First-principles data

According to DFT (r2SCAN), B4As3N [P-43m] has a unit cell volume (Z = 1) of 92.30 Å³.
According to DFT (r2SCAN), Li2Sn2O5 [C2/m] has a conventional cell volume of 409.7 Å³, a number of formula units Z of 4 and a volume per atom of 11.38 Å³.
At the DFT (r2SCAN) level, Ga2Si2O7 [C2/m] shows a conventional cell volume of 228.6 Å³ and a number of formula units Z of 2.
According to MACE-MPA-0 (machine-learned potential), Fe4Co3 [I4/mmm] has a cell volume (14 atoms) of 163.7 Å³ and a volume per atom of 11.70 Å³.
According to r2SCAN+SOC, V2Cu [Fmmm] has a conventional cell volume (12 atoms) of 151.2 Å³.
According to optB88-vdW, 2H-WS2 [P63/mmc] has a unit cell volume of 110.7 Å³ and a number of atoms in the cell of 6.
According to DFT-PBEsol, CdZn4Se4Te [R3m] has a volume of the unit cell (hexagonal axes) of 734.1 Å³ and a number of formula units Z of 3.
At the HISS level, K2NiF2Br2 [C2/m] shows a unit-cell volume of 315.9 Å³, a number of atoms in the cell of 14 and a volume per atom of 22.57 Å³.
At the DFT (r2SCAN) level, V4Fe5Ge [P4/mmm] (remark: doubtful) shows a volume of the conventional unit cell (Z = 1) of 125.7 Å³.
At the PBE+U level, BaSr2VO5 [I4/mcm] shows a unit cell volume of 583.9 Å³ and a number of formula units Z of 4.
According to DFT (r2SCAN), CsCuF4 [P4/mbm] has a cell volume V of 187.9 Å³ and a number of formula units Z of 2.
At the DFT (LDA) level, Ge shows a cell volume (8 atoms) of 174.8 Å³.